Computed values

Q: What does r²SCAN give for Al₅GaIr₆ (space group Cmmm)?
A: The formation energy relative to the convex hull is 5 meV atom⁻¹, the cohesive energy of the solid is 6.23 eV per atom, the D(E_F) is 0.20 per eV per atom, the bare Sommerfeld coefficient is 5.6 mJ/(mol K²), the ρ_calc is 13.94 g/cm3 and the SOC-corrected formation energy is -0.906 eV per atom.

Q: What does PET-OMAD-S (machine-learned potential) give for HfGeO₄ (hafnium germanate) (space group Pmmm)?
A: The lowest Γ-point phonon frequency excluding acoustic modes (imaginary reported as negative) is 56.15 cm-1, the mean linear expansion coefficient α at 300 K is 4.061 10⁻⁶/K, the Grüneisen parameter at 300 K is 0.885, the constant-pressure heat capacity at 300 K is 114.24 J/(mol K) and the entropy (298.15 K) is 117.60 J/(mol K).

Q: What does PBEsol+DMFT give for gamma-molybdenum monocarbide (MoC) (space group P-6m2) (uniaxial strain ε = -2% along [1-100])?
A: The Sommerfeld parameter γ is 1.010 mJ/(mol K²).
Measurements on unstrained MoC (phase not stated) find a Sommerfeld coefficient of 4.4 mJ/(mol K²) (nearly stoichiometric, composition closest to 1:1).

Q: What does r2SCAN+rVV10 give for La₈Sb₅Si (space group I-4)?
A: The formation energy relative to the convex hull is 12 meV atom⁻¹, the cohesive energy of the solid is 5.00 eV per atom, the D(E_F) is 1.08 per eV per atom, the bare Sommerfeld coefficient is 35.6 mJ/(mol K²), the ρ_calc is 6.53 g/cm3 and the SOC-corrected formation energy is -1.245 eV per atom.

Q: What does PBEsol give for ScNiSn (space group F-43m)?
A: The lowest Γ-point phonon frequency excluding acoustic modes (imaginary reported as negative) is 172.9 cm-1, the mean linear expansion coefficient α at 300 K is 10.63 10⁻⁶/K, the Grüneisen parameter at 300 K is 1.569, the constant-pressure heat capacity at 300 K is 73.98 J/(mol K) and the entropy (298.15 K) is 102.18 J/(mol K).

Q: What does r²SCAN give for MgTi₂Zr (space group P4mm)?
A: The formation energy relative to the convex hull is 57 meV atom⁻¹, the cohesive energy of the solid is 4.15 eV per atom, the D(E_F) is 0.74 per eV per atom, the bare Sommerfeld coefficient is 7.00 mJ/(mol K²) and the ρ_calc is 4.39 g/cm3.

Task: estimate the r²SCAN result for amorphous Co74B14Si7Al5 (remark: a learned potential made the glass).
Answer: vibrational entropy at 300 K 3.04 k_B per atom and zero point energy E_ZP 47.8 meV atom⁻¹

Task: estimate the r²SCAN result for InNb₄S₈ (space group P6₃/mmc).
Answer: formation energy relative to the convex hull 0.0 meV atom⁻¹, cohesive energy of the solid 5.19 eV per atom, D(E_F) 0.30 per eV per atom, bare Sommerfeld coefficient 9.2 mJ/(mol K²) and ρ_calc 4.78 g/cm3